First-principles data

According to r2SCAN+rVV10, monoclinic rubidium lanthanum uranium sulfide (Rb₃LaU₂S₆) (space group No. 12) has an energy above hull of 0.0 meV/atom, a cohesive energy of 5.00 eV/atom and a density of 5.04 g/cm³.